Calculated properties

LiMgVF6 in P42nm, element: Li / r2SCAN+U / energy above the convex hull with all lithium removed: 35 meV/atom
LiCoMnO4 in Imma, No. 74, element: Li / r2SCAN+U / energy above the convex hull with all lithium removed: 152 meV/atom